DFT results

formula & space group & theory & excess enthalpy over a mechanical mixture of Cmc21 SnS and Cmc21 SnSe [meV per atom] \\
\hline
Sn8Se7S & P1, no. 1 & rev-vdW-DF2 & 2.098 \\